{"compound": "rhombohedral Sb2TeBr", "space_group": "R-3m, No. 166", "method": "r2SCAN+rVV10", "net magnetization [μB/atom]": 0.00}
{"compound": "monoclinic intermetallic Sr2ZnGa", "space_group": "P21/m, No. 11", "method": "r2SCAN", "volume per atom [Å³ per atom]": 31.1}
{"compound": "monoclinic Co3Mn5O16 (cobalt manganese oxide)", "space_group": "Cm, No. 8", "method": "HSE06", "largest unsigned sphere-projected magnetic moment among manganese sites [μ_B]": 2.68, "largest unsigned sphere-projected magnetic moment among cobalt sites [μ_B]": 0.93, "largest unsigned sphere-projected magnetic moment among oxygen sites [μ_B]": 0.11}
{"compound": "monoclinic Lu2MoO6 (lutetium molybdenum oxide)", "space_group": "C2/c, No. 15", "system": "(4 2 -1) slab", "method": "r2SCAN", "surface energy per unit area [J/m²]": 0.88}
{"compound": "a-La40.1Sc2.1O46.8N11", "method": "r2SCAN+rVV10", "remark": "a learned potential made the glass", "average Born dynamical charge of lanthanum [e]": 3.96, "average Born dynamical charge of nitrogen [e]": -3.39, "average Born dynamical charge of oxygen [e]": -2.73, "average Born dynamical charge of scandium [e]": 3.11}
{"compound": "tetragonal intermetallic Mn2PtPdNi2", "space_group": "P4/mmm, No. 123", "system": "at 2 gigapascals", "method": "PBEsol", "remark": "doubtful", "spin-orbit-induced magnetic anisotropy energy (positive for an easy axis) [meV atom⁻¹]": 0.194, "magnetocrystalline anisotropy energy density (positive for an easy axis) [MJ/m³]": 2.428}
{"compound": "tetragonal Ra2NdCu2NbO8", "space_group": "P4/mmm, No. 123", "method": "r2SCAN", "effective mass of conduction electrons within the a–b plane [m₀]": 0.66, "effective electron mass in the c direction [m₀]": 7.0}
{"compound": "monoclinic C11H21N2O5P", "space_group": "P21, No. 4", "method": "r2SCAN+rVV10", "effective mass of electrons along the crystallographic a axis [m₀]": 2.8, "electron m* (∥ b) [m₀]": 36}